DFT results

| Crystal | Symmetry | Functional | Remark | Result |
|---|---|---|---|---|
| orthorhombic Ag8In2SnPbSb4 | No. 65 | r2SCAN | - | conventional cell volume 746.4 Å³; number of atoms in the cell 32 |
| TiMnO4 | I-4m2 | PBEsol | - | unit cell volume (Z = 2) 129.6 Å³ |
| rhombohedral CaNS3 | No. 148 | PBE+D3(BJ) | - | unit cell volume (hexagonal axes) 566.5 Å³; number of atoms in the cell 30 |
| orthorhombic indium tungstate | - | HSE06 | - | cell volume 1297 Å³; number of formula units Z 4 |
| Ba4PbO5 | I4 | r²SCANh | - | cell volume (20 atoms) 410.2 Å³ |
| inyoite (CaB3O3(OH)5·4H2O) | - | AM05 | it relaxed far from the starting structure | volume of the conventional unit cell (Z = 4) 955.8 Å³; volume per atom 8.240 Å³ |
| GaAlO3 | R3m | SCAN | - | volume of the unit cell (hexagonal axes, Z = 3) 142.1 Å³ |
| hexagonal CaHgAs | No. 189 | PBEsol | - | cell volume V 212.1 Å³; number of atoms in the cell 9 |
| monoclinic GeNb2O6 | No. 15 | PBEsol | - | volume of the conventional unit cell (36 atoms) 458.3 Å³ |
| orthorhombic Ti5Si | No. 65 | HISS | - | unit cell volume 191.5 Å³; number of atoms in the cell 12; volume per atom 15.96 Å³ |
| tetragonal HfTaO4 | No. 113 | PBEsol | - | cell volume (12 atoms) 145.9 Å³ |
| hexagonal CaNi3B2 | No. 191 | r2SCAN | - | unit cell volume (Z = 1) 65.46 Å³; volume per atom 10.91 Å³ |
| cubic Mg3ZnTe4 | No. 215 | MS1 | - | volume of the conventional unit cell 262.0 Å³; number of formula units Z 1 |
| hexagonal PtNi | No. 187 | r2SCAN | - | conventional cell volume 26.69 Å³; number of formula units Z 1 |
| orthorhombic Nb2WTiO8 | No. 65 | WC | - | volume of the conventional unit cell 270.9 Å³; number of formula units Z 2 |
| trigonal Li2F | No. 164 | PET-MAD-S 1.6 (machine-learned potential) | - | cell volume V (Z = 1) 35.06 Å³ |
| trigonal MoW2Se3Te3 | No. 156 | rev-vdW-DF2 | - | conventional cell volume 207.0 Å³; number of atoms in the cell 9 |
| tetragonal Cu4Sn | No. 87 | optPBE-vdW | - | unit cell volume 143.0 Å³; number of atoms in the cell 10; volume per atom 14.30 Å³ |
| monoclinic Ba8Nb15AsO48 | No. 8 | r²SCANh | - | conventional cell volume (Z = 2) 1976 Å³; volume per atom 13.72 Å³ |
| tetragonal Sc2Pt2SnTe | No. 115 | optB86b-vdW | - | unit-cell volume (Z = 1) 129.4 Å³ |
| Tm2Te5 | Cmcm | r²SCAN+rVV10 | - | volume of the unit cell 808.4 Å³; number of formula units Z 4; volume per atom 28.87 Å³ |
| hexagonal Ca3WInAs5 | No. 176 | r2SCAN | - | unit cell volume 1524 Å³; number of atoms in the cell 60 |
| hexagonal Mn4AsP3 | No. 187 | MACE-MPA-0 (machine-learned potential) | doubtful: it relaxed to a cell whose proportions differ from the given one's by over 8% | unit-cell volume 100.5 Å³; number of formula units Z 1 |
| trigonal Zr8Rh4B19 | No. 164 | r2SCAN | - | volume of the unit cell 323.9 Å³; number of atoms in the cell 31; volume per atom 10.45 Å³ |